First-principles data

compound & space group & method & remark & result \\
\hline
CuAl & P2/m & EAM (force field) & doubtful: it relaxed to a cell whose proportions differ from the given one's by over 8% & unit cell volume (6 atoms) 87.04 Å³ \\
Sc2SiS & R-3m & r2SCAN meta-GGA & - & unit-cell volume (hexagonal axes, Z = 3) 230.4 Å³; volume per atom 19.20 Å³ \\
Ge6O & P-31m & GFN1-xTB (tight binding) & doubtful & cell volume 128.3 Å³; number of formula units Z 1 \\
NiCu2 & P-3m1 & DFT (PBEsol) & - & volume of the unit cell 32.76 Å³; number of formula units Z 1; volume per atom 10.92 Å³ \\
Na3NbSe4 & I-43m & HSE06 hybrid DFT & - & volume of the conventional unit cell (16 atoms) 416.9 Å³ \\
ScGeS & P4/nmm & PET-MAD-S 1.6 (machine-learned potential) & - & volume of the unit cell (Z = 2) 107.9 Å³ \\
WRuN & I-4m2 & r2SCAN meta-GGA & - & unit cell volume 141.1 Å³; number of atoms in the cell 12 \\
HgRh2S4 & Fd-3m & r2SCAN meta-GGA & - & unit-cell volume (Z = 8) 1065 Å³ \\